Calculated properties

Compound  Symmetry  Method  Result
Sr₃Ga₃SbSi₂O₁₄  P321, trigonal  DFT-r2SCAN  first moment of the normalized strontium partial phonon density of states 132 cm⁻¹; first moment of the normalized gallium partial phonon density of states 252 cm⁻¹; first moment of the normalized antimony partial phonon density of states 246 cm⁻¹; first moment of the normalized silicon partial phonon density of states 589 cm⁻¹; first moment of the normalized oxygen partial phonon density of states 476 cm⁻¹
LaMg₂NbN₄  Pmn2₁, orthorhombic  DFT-r2SCAN  first moment of the normalized lanthanum partial phonon density of states 126 cm⁻¹; first moment of the normalized magnesium partial phonon density of states 308 cm⁻¹; first moment of the normalized niobium partial phonon density of states 265 cm⁻¹; first moment of the normalized nitrogen partial phonon density of states 485 cm⁻¹
BaVAs2O8  P21/c  r2SCAN+U  first moment of the normalized barium partial phonon density of states 83 cm⁻¹; first moment of the normalized vanadium partial phonon density of states 357 cm⁻¹; first moment of the normalized arsenic partial phonon density of states 321 cm⁻¹; first moment of the normalized oxygen partial phonon density of states 455 cm⁻¹
Rb₂PbThSe₄  P2/m, monoclinic  r2SCAN+rVV10  first moment of the normalized rubidium partial phonon density of states 78 cm⁻¹; first moment of the normalized lead partial phonon density of states 61 cm⁻¹; first moment of the normalized thorium partial phonon density of states 96 cm⁻¹; first moment of the normalized selenium partial phonon density of states 120 cm⁻¹
BaSrF2  R-3m  DFT-r2SCAN  first moment of the normalized barium partial phonon density of states 88 cm⁻¹; first moment of the normalized strontium partial phonon density of states 100 cm⁻¹; first moment of the normalized fluorine partial phonon density of states 200 cm⁻¹
Ca3Mn(SO4)2(OH)6·3H2O  P63/mmc  r2SCAN+U  first moment of the normalized calcium partial phonon density of states 207 cm⁻¹; first moment of the normalized manganese partial phonon density of states 347 cm⁻¹; first moment of the normalized hydrogen partial phonon density of states 1680 cm⁻¹; first moment of the normalized sulfur partial phonon density of states 689 cm⁻¹; first moment of the normalized oxygen partial phonon density of states 458 cm⁻¹
BiInTe₂  R3m, rhombohedral  r2SCAN+rVV10  first moment of the normalized bismuth partial phonon density of states 64 cm⁻¹; first moment of the normalized indium partial phonon density of states 56 cm⁻¹; first moment of the normalized tellurium partial phonon density of states 82 cm⁻¹
trirutile Ta₂VO₆  -  r2SCAN+U  first moment of the normalized tantalum partial phonon density of states 167 cm⁻¹; first moment of the normalized vanadium partial phonon density of states 256 cm⁻¹; first moment of the normalized oxygen partial phonon density of states 453 cm⁻¹
Cu2O  Pn-3m  DFT-r2SCAN  first moment of the normalized copper partial phonon density of states 145 cm⁻¹; first moment of the normalized oxygen partial phonon density of states 524 cm⁻¹
glaserite-type Na₃Fe(PO₄)₂  -  r2SCAN+U  first moment of the normalized sodium partial phonon density of states 183 cm⁻¹; first moment of the normalized iron partial phonon density of states 248 cm⁻¹; first moment of the normalized phosphorus partial phonon density of states 640 cm⁻¹; first moment of the normalized oxygen partial phonon density of states 496 cm⁻¹
RbSb₂F₇  P2₁/c, monoclinic  r2SCAN+rVV10  first moment of the normalized rubidium partial phonon density of states 85 cm⁻¹; first moment of the normalized antimony partial phonon density of states 157 cm⁻¹; first moment of the normalized fluorine partial phonon density of states 266 cm⁻¹
HgGaSbTe  R3m, rhombohedral  r2SCAN+rVV10  first moment of the normalized mercury partial phonon density of states 63 cm⁻¹; first moment of the normalized gallium partial phonon density of states 157 cm⁻¹; first moment of the normalized antimony partial phonon density of states 125 cm⁻¹; first moment of the normalized tellurium partial phonon density of states 112 cm⁻¹
lithium niobate-type zinc metagermanate  -  DFT-r2SCAN  first moment of the normalized zinc partial phonon density of states 188 cm⁻¹; first moment of the normalized germanium partial phonon density of states 273 cm⁻¹; first moment of the normalized oxygen partial phonon density of states 480 cm⁻¹
Sc₂In  P6₃/mmc, hexagonal  DFT-r2SCAN  first moment of the normalized scandium partial phonon density of states 164 cm⁻¹; first moment of the normalized indium partial phonon density of states 109 cm⁻¹
SrPdIn  Pnma  DFT-r2SCAN  first moment of the normalized strontium partial phonon density of states 106 cm⁻¹; first moment of the normalized palladium partial phonon density of states 90 cm⁻¹; first moment of the normalized indium partial phonon density of states 100 cm⁻¹
Mn₂PS₆  P-31m, trigonal  r2SCAN+rVV10  first moment of the normalized manganese partial phonon density of states 247 cm⁻¹; first moment of the normalized phosphorus partial phonon density of states 300 cm⁻¹; first moment of the normalized sulfur partial phonon density of states 271 cm⁻¹